At the r2SCAN+rVV10 shifted to the HSE06 gap level, BiSbSeBr in R-3m shows an ordinary index no at 589 nm (E ⊥ c) of 3.76 and a refractive index along the c axis at 589 nm of 3.11.
According to r2SCAN+rVV10 shifted to the HSE06 gap, trigonal HgGaSCl in P3m1 has an ordinary index no at 589 nm (E ⊥ c) of 2.90 and a refractive index along the c axis at 589 nm of 2.56.
According to r2SCAN shifted to the HSE06 gap, Rb2MgH4 in Pnma has a na(589 nm) of 1.66, a refractive index at 589 nm for light polarized along b of 1.65 and a refractive index along the c axis at 589 nm of 1.65.
At the r2SCAN+rVV10 shifted to the HSE06 gap level, monoclinic Ca4GeI4 in C2/m shows a RI at 589 nm (3° from the c axis) of 2.87, a refractive index at 589 nm for light polarized along b of 2.94 and a n(589 nm) nearly ⊥ bc of 2.94.
According to r2SCAN shifted to the HSE06 gap, tetragonal Ba2In2O5 in I-42m has an ordinary index no at 589 nm (E ⊥ c) of 2.04 and a refractive index along the c axis at 589 nm of 2.01.
According to r2SCAN+U shifted to the HSE06 gap, monoclinic Li4FeAlO6 in C2 has a RI (λ = 589 nm, ⊥ ab plane) of 2.40, a refractive index at 589 nm for light polarized along b of 2.64 and a na(589 nm) of 2.64.
At the r2SCAN shifted to the HSE06 gap level, SrCaTi2N4 in P4mm shows an ordinary index no at 589 nm (E ⊥ c) of 3.00 and a refractive index along the c axis at 589 nm of 2.83.
According to r2SCAN+rVV10 shifted to the HSE06 gap, C16H19BrO3 in P-1 has a 589 nm refractive index along an indicatrix axis inclined at 34° to b of 1.58, a 589 nm refractive index along an indicatrix axis inclined at 56° to b of 1.77 and a RI at 589 nm (21° from the c axis) of 1.88.
According to r2SCAN+rVV10 shifted to the HSE06 gap, triclinic C14H19N in P-1 has a 589 nm refractive index along an indicatrix axis inclined at 41° to b of 1.62, a refractive index at 589 nm in a direction 39° from the a axis of 1.78 and a RI at 589 nm (31° from the c axis) of 1.81.
According to r2SCAN+rVV10 shifted to the HSE06 gap, triclinic Mg5Al(OH)13·4H2O in P1 has a refractive index at 589 nm in a direction 3° from the a axis of 1.49, a RI at 589 nm (close to the ab-plane normal) of 1.50 and a refractive index n for 589 nm light polarised nearly perpendicular to (010) of 1.52.